Simulation summary

Within r2SCAN+rVV10, Ag2SbS3 (space group Imm2) is found to have a real part ε1 of the complex permittivity for 633 nm light of 4.4 and an imaginary permittivity ε″ at 633 nm of 2.3.
Within r2SCAN, Au2AgMg8 (space group C2/m) is found to have a real part ε1 of the complex permittivity for 633 nm light of -25 and an imaginary permittivity ε″ at 633 nm of 14.
Within r2SCAN, Hf4SiC2Sb (space group P-6m2) is found to have a real part ε1 of the complex permittivity for 633 nm light of -0.81 and an imaginary permittivity ε″ at 633 nm of 17.
Within r2SCAN, Bi2La2OS4F (space group P-4m2) is found to have a real part ε1 of the complex permittivity for 633 nm light of 4.8 and an imaginary permittivity ε″ at 633 nm of 2.1.
ordered ScIn0.5Al0.5 (space group P4/mmm) was studied in r2SCAN, where its real part ε1 of the complex permittivity for 633 nm light equals 1.4 and its imaginary permittivity ε″ at 633 nm equals 17.
Mn7EuO12 (space group Im-3) was studied in r2SCAN+U, where its real part ε1 of the complex permittivity for 633 nm light equals 1.8 and its imaginary permittivity ε″ at 633 nm equals 2.3.
Within r2SCAN, Zn7AgSr2 (space group P-4m2) is found to have a real part ε1 of the complex permittivity for 633 nm light of -18 and an imaginary permittivity ε″ at 633 nm of 12.
Within r2SCAN, GaHf2N (space group R3m) is found to have a real part ε1 of the complex permittivity for 633 nm light of 2.6 and an imaginary permittivity ε″ at 633 nm of 18.